First-principles data

- BaCu3Sn4O12 (#204): r2SCAN+U density 7.11 g/cm³, energy above competing phases 38 meV/atom
- Mg2Zr2GaAl (#187): r2SCAN plasma frequency 2.30 eV, rms Fermi velocity 3.67 ×10⁵ m/s, resistivity times mean free path 37.2 ×10⁻¹⁶ Ω m², lowest plasma frequency 2.15 eV, highest plasma frequency 2.56 eV, resistivity times mean free path along best axis 32.9 ×10⁻¹⁶ Ω m²
- Ti2SnO6 (#12), (201) surface: r2SCAN surface ionization energy 7.98 eV
- Rb2AgVSe4 (Fddd): r2SCAN+rVV10 field gradient Vzz (V) 1.57 ×10²¹ V/m², field gradient's asymmetry (V) 0.64, quadrupole coupling size (V) 1.97 MHz, highest NQR line (V) 0.405 MHz, field gradient Vzz (Se) -9.17 ×10²¹ V/m², field gradient's asymmetry (Se) 0.80
- Cs3Mo2Br9 (P63/mmc): r2SCAN+U+rVV10 and HSE06 highest polar longitudinal frequency 255 cm-1
- Pd8Cu2Bi (#12): r2SCAN nearest neighbours (Pd–Cu) 2.59 Å, nearest neighbours (Pd–Bi) 2.74 Å
- yttrium oxynitrate (#54), electrons in the conduction band: r2SCAN with spin–orbit coupling (remark: The electrons are so heavy that they may hop rather than move in bands, which the calculation assumes) highest power factor over relaxation time (300 K) 7.9 ×10¹⁰ W/(m K² s), highest power factor over relaxation time (600 K) 9.7 ×10¹⁰ W/(m K² s), highest power factor over relaxation time (900 K) 9.9 ×10¹⁰ W/(m K² s)
- MgIn on Si(001): r2SCAN with HSE06 band edges (remark: this method failed its lab check) electron barrier 0.36 eV, hole barrier 0.76 eV